Calculated properties

hafnium indium carbide Hf4InC3 (P6_3/mmc, no. 194)
functional: DFT (r2SCAN)
volume of the unit cell (Z = 2): 241.0 Å³